Calculated properties

Formula; Space group; Case; Theory; Seebeck coefficient at 600 K and a hole concentration of 10²¹ cm⁻³ with a scattering rate proportional to the density of states [μV/K]
CaSiH6; R-3m, no. 166; temperature: 600, doping: 21; scattering in proportion to the density of states in r²SCAN with spin-orbit coupling; 81